Computed values

Q: What does r2SCAN meta-GGA give for CsRbPb2Br6 [P4/mmm]?
A: The unit cell volume is 416.6 Å³ and the number of formula units Z is 1.

Task: estimate the r²SCAN+rVV10 result for Tl2HgGeS4 [I-42m].
Answer: cell volume V (Z = 2) 393.3 Å³

Q: What does WC give for Mg3SSeTe [Imm2]?
A: The unit cell volume is 331.6 Å³ and the number of formula units Z is 2.

Q: What does DFT-LDA give for TiReSSe3 [P3m1]?
A: The cell volume V (Z = 1) is 113.7 Å³.

Task: estimate the r2SCAN meta-GGA result for double perovskite Ba2LuOsO6.
Answer: cell volume V (Z = 4) 572.0 Å³ and volume per atom 14.30 Å³

Q: What does r2SCAN meta-GGA give for Sc3Zn4Sn2 [P-62m]?
A: The unit cell volume (Z = 1) is 170.8 Å³.

Q: What does SevenNet-0 (machine-learned potential) give for Hf2CN4 [P-3m1]?
A: The conventional cell volume is 85.86 Å³ and the number of formula units Z is 1.

Q: What does r2SCAN meta-GGA give for Ag2BiGaTe4 [I-4]?
A: The volume of the conventional unit cell (16 atoms) is 551.7 Å³.